tetragonal Ti2Ag [I4/mmm], -2.25% uniaxial strain along [001] by PBEsol+DMFT => electronic specific heat coefficient 4.155 mJ/(mol K²)